RuCrO5 (space group C2/c) by HSE06+D3 → volume of the unit cell 349.4 Å³, number of atoms in the cell 28
AlZnNi3Ca (space group P2/m) by r2SCAN → volume of the unit cell (6 atoms) 88.45 Å³
Na3Li(SO4)2·6H2O (space group R3c) by optB88-vdW → volume of the unit cell (hexagonal axes) 1839 Å³, number of atoms in the cell 192
K2Zn2AsSb (space group P-6m2) by PBEsol → volume of the unit cell 170.3 Å³, number of formula units Z 1